| Compound | Method | Remark | p-type Schottky barrier [eV] |
|---|---|---|---|
| crystalline IrRu/HfSiO₄ interface | r²SCAN with HSE06 band edges | a learned potential made the glass; doubtful | 3.706 |
| AlV/HfO₂ interface | r²SCAN with HSE06 band edges | a learned potential made the glass; doubtful | 4.265 |